1. triclinic ordered Al0.5In0.25Ga0.25Se0.5S0.5 (P1): rev-vdW-DF2 (remark: doubtful: it relaxed to a cell whose proportions differ from the given one's by over 8%) cell volume V 580.7 Å³, number of atoms in the cell 24
2. trigonal CrNiTe2 (P-3m1): GGA-PBEsol cell volume V (Z = 1) 75.64 Å³
3. RuIr (R-3m): GGA-PBEsol cell volume V (hexagonal axes, 6 atoms) 82.01 Å³
4. rhombohedral AuSbO2 (R-3m): GGA-PBEsol cell volume V (hexagonal axes) 192.8 Å³, number of formula units Z 3, volume per atom 16.07 Å³
5. orthorhombic PtPdSi2 (Pmc21): MACE-MPA-0 (machine-learned potential) cell volume V 119.9 Å³, number of atoms in the cell 8
6. omeiite (OsAs2) (Pnnm): GGA-PBE cell volume V 104.3 Å³, number of formula units Z 2, volume per atom 17.39 Å³
7. orthorhombic Ba2Ag2SO3 (Fmmm): MACE-MPA-0 (machine-learned potential) cell volume V (32 atoms) 639.9 Å³
8. tetragonal NaHg2GaS4 (I-42m): BLYP cell volume V (Z = 2) 432.0 Å³, volume per atom 27.00 Å³
9. BaTaO2N (Pmc21): GGA-PBE cell volume V 144.9 Å³, number of atoms in the cell 10, volume per atom 14.49 Å³
10. LiTaO3 (Cmcm): AM05 cell volume V 284.7 Å³, number of atoms in the cell 20
11. CaC4O4 (I41/amd): HSE cell volume V 493.0 Å³, number of formula units Z 4
12. orthorhombic CdZnInOF5 (Cmm2): r2SCAN+rVV10 cell volume V (36 atoms) 477.7 Å³
13. rhombohedral SrNiMnZn (R3m): HSE cell volume V (hexagonal axes, 12 atoms) 272.7 Å³
14. InSbSeS2 (P3m1): optB86b-vdW cell volume V 123.5 Å³, number of formula units Z 1, volume per atom 24.70 Å³
15. Sc2Al3AgSe8 (Imm2): rev-vdW-DF2 cell volume V 662.9 Å³, number of formula units Z 2, volume per atom 23.67 Å³
16. tetragonal Ni4RhPt4 (I4/mmm): r²SCAN cell volume V (18 atoms) 239.0 Å³
17. trigonal ordered Ba0.5Ca0.5MoO4 (P-3m1): HSE cell volume V 227.9 Å³, number of atoms in the cell 12
18. Ba5Se3STe (Imm2): HSE cell volume V 742.7 Å³, number of atoms in the cell 20
19. tetragonal Mg3Ag7Ga2 (I4/mmm): r²SCAN cell volume V (Z = 2) 414.7 Å³, volume per atom 17.28 Å³
20. Sc (Fm-3m): r²SCAN cell volume V 102.1 Å³, number of atoms in the cell 4
21. tetragonal MoCuAl2 (P4/mmm): optB88-vdW cell volume V (4 atoms) 57.52 Å³
22. trigonal CsTaTeO6 (P312): GGA-PBEsol cell volume V (Z = 1) 163.3 Å³
23. cubic K3SbS4 (I-43m): r2SCAN+rVV10 cell volume V 448.3 Å³, number of formula units Z 2, volume per atom 28.02 Å³
24. monoclinic Na2CaSnSTe3 (Cm): GGA-PBEsol cell volume V 579.1 Å³, number of atoms in the cell 16